DFT results

At the PBEsol+DMFT level, MoHf2C3 (space group P3m1) shows a maximum long-time d-shell magnetic moment in the paramagnetic phase of 0.239 μ_B, a max. instantaneous d moment of 1.732 μ_B and a mass enhancement m*/m of 1.084. According to r²SCAN+rVV10 with HSE06 band edges, P42/nmc HfO2(001) on Cmc21 Si2N2O(110) has a valence band offset of HfO$_2$ with respect to Si$_2$N$_2$O of -1.31 eV and a conduction band offset of HfO$_2$ with respect to Si$_2$N$_2$O of -1.66 eV. At the r2SCAN level, a (1 0 1)-oriented surface of ordered CoGe$_{0.5}$Si$_{0.5}$ (space group P2$_1$) (nonmagnetic calculation) shows a work function of 4.9 eV. According to PBEsol, Zn6SSe2Te3 (space group Pm) (+1.5% biaxial strain in the (001) plane) has a distance from Te to its farthest first-shell neighbor of 2.674 Å and an out-of-plane strain ε$_⊥$ for the (001) orientation of -0.924 %.